At the PBEsol level, Cd3MgS4 [No. 160] shows a volume of the conventional unit cell (hexagonal axes, 24 atoms) of 581.4 Å³. According to r2SCAN, GdGeO [No. 12] has a volume of the conventional unit cell of 219.6 Å³ and a number of formula units Z of 4. At the MACE-MPA-0 (machine-learned potential) level, corundum-type gallium oxide shows a unit-cell volume (hexagonal axes) of 298.8 Å³ and a number of formula units Z of 6. According to PBEsol, C4Nb4Ti [No. 87] has a unit cell volume of 215.7 Å³ and a number of formula units Z of 2. According to PW91, Fe2Mn [No. 69] has a unit cell volume of 135.4 Å³ and a number of formula units Z of 4. According to MACE-MPA-0 (machine-learned potential), Ti3Se5 [C2/c] has a cell volume V of 680.7 Å³, a number of atoms in the cell of 32 and a volume per atom of 21.27 Å³. According to rigid-ion Morse (force field), MgSnO3 [R32] has a unit cell volume (hexagonal axes, Z = 6) of 340.7 Å³. At the r²SCAN+rVV10 level, double perovskite BiCl6Cs2Cu shows a unit cell volume of 1128 Å³ and a number of atoms in the cell of 40. At the vdW-DF3-opt2 level, ErCl3 [C2/m] shows a conventional cell volume (16 atoms) of 460.0 Å³ and a volume per atom of 28.75 Å³. At the HSE06 level, Cu2HgIr [No. 123] shows a cell volume V of 57.70 Å³, a number of formula units Z of 1 and a volume per atom of 14.43 Å³. According to BLYP, CuGeZr [No. 129] has a volume of the conventional unit cell (Z = 2) of 104.5 Å³. At the r2SCAN level, Mg2SSe [No. 115] shows a cell volume V of 97.76 Å³ and a number of atoms in the cell of 4. At the HISS level, C4MoSi2Ta [No. 156] shows a cell volume of 94.13 Å³ and a number of formula units Z of 1. According to r²SCAN+rVV10, FPdSe [No. 131] has a conventional cell volume of 238.1 Å³ and a number of atoms in the cell of 12. According to r2SCAN, Al9Ru16Ta7 [No. 123] has a cell volume V of 459.8 Å³, a number of formula units Z of 1 and a volume per atom of 14.37 Å³. According to PET-OMat-S (machine-learned potential), scandium monotelluride [No. 194] has a volume of the conventional unit cell (8 atoms) of 205.1 Å³ and a volume per atom of 25.64 Å³. According to r2SCAN, IrN40Si29 [No. 1] has a unit cell volume (70 atoms) of 733.6 Å³. At the r2SCAN level, Ga5NiSc [No. 123] shows a conventional cell volume of 111.7 Å³ and a number of formula units Z of 1. According to PBE, GaInN2 [No. 216] has a unit cell volume of 890.8 Å³ and a number of formula units Z of 16. At the r2SCAN level, Ba2LaMn2O7 [No. 139] shows a conventional cell volume (Z = 2) of 322.1 Å³ and a volume per atom of 13.42 Å³. At the PBEsol level, Cs2PbSn2Te4 [C2/m] shows a cell volume of 693.5 Å³ and a number of atoms in the cell of 18. At the PBEsol level, WC-type molybdenum mononitride [No. 187] shows a unit cell volume of 19.75 Å³, a number of atoms in the cell of 2 and a volume per atom of 9.876 Å³. According to PBEsol, Ta2NbAl9 [Fmmm] has a unit cell volume of 749.0 Å³, a number of formula units Z of 4 and a volume per atom of 15.60 Å³. According to PBE, Zr3V2MnB6 [Immm] has a volume of the unit cell of 571.7 Å³, a number of atoms in the cell of 48 and a volume per atom of 11.91 Å³.